First-principles data

Crystal & Symmetry & Theory & Result \\
\hline
BeHgO2 & P21, No. 4 & r2SCAN+rVV10 & volume of the unit cell (48 atoms) 589.4 Å³ \\
Na2AlTaO5 & Cc & r2SCAN & volume of the unit cell 431.3 Å³; number of formula units Z 4; volume per atom 11.98 Å³ \\
GaAl2InO6 & R3, No. 146 & MACE-MPA-0 (machine-learned potential) & volume of the unit cell (hexagonal axes) 299.2 Å³; number of formula units Z 3 \\
tetragonal trizinc diphosphide & - & rVV10 & volume of the unit cell (Z = 8) 771.2 Å³; volume per atom 19.28 Å³ \\